First-principles data

compound & space group & method & remark & intermediate principal plasma energy normalized to the largest \\
\hline
BaMgSn & P4/nmm & r2SCAN meta-GGA & only rough, in a semimetal & 1 \\
HfN2Sc & R-3m & r2SCAN meta-GGA & - & 1 \\